DFT results

We ran DFT-r2SCAN on Sc2ZnAl3 [R-3m] and found that its atomic volume is 17.6 A^3/atom.
When Au2Ag8InSb [C2/m] is calculated with TM, the atomic volume is 17.7 A^3/atom.